First-principles data

When MgGa2SiN4 in #31 is calculated with HSE06, the calculated band gap is 4.5 eV.
When C15H13FN2O in #5 is calculated with r²SCAN+rVV10, the mean electron mass is 3.10 m_e.
When LiCdBS3 in #9 is calculated with r²SCAN+rVV10, the energy of formation is -0.9 eV/atom.
We ran r2SCAN on Ti2Ge3Si in #51 and found that its electron phonon coupling lambda is 0.19, its three lowest branches share of lambda is 10 %, its superconducting temperature is 0.00 K, its superconducting temperature anisotropic is 0.00 K, its Sommerfeld coefficient with phonon enhancement is 4.2 mJ/(K² mol of formula units) and its states of both spins at Fermi level is 0.25 per eV per atom.
We ran r²SCAN+rVV10 on Mn2FeCoNi8 in #69 (remark: not the ground state) and found that its density of states within about 0.4 eV of the Fermi level is 0.804 states/eV per atom, its spin polarisation near the Fermi level is -56.85 % and its largest spin moment on one atom is 3.611 μB.
We ran PBEsol on OsSb4 in #20 (remark: without LO-TO splitting) and found that its top optical phonon is 214 cm-1.
When the LaAsTe (001) surface in #62 (terminated by LaTe over As) is calculated with r²SCAN+rVV10, the tensile surface stress averaged over directions is -0.1 N/m.
When Zr3Zn3C in #227 is calculated with r2SCAN, the phonon energy below which half of the resistivity at 77 K lies is 16 meV.